Simulation summary

Within r²SCAN, InNaK2F6 [#225] is found to have a unit cell volume (Z = 4) of 622.8 Å³.
Within PET-OMat-S (machine-learned potential), In2ZnSe2S2 [#35] is found to have a unit-cell volume of 371.5 Å³ and a number of formula units Z of 2.
Within r²SCAN, AlMoB MAB phase [#63] is found to have a cell volume V of 138.8 Å³ and a number of atoms in the cell of 12.
Within r²SCAN, LiNi6RhH10 [Cmmm] is found to have a unit cell volume (Z = 2) of 244.4 Å³.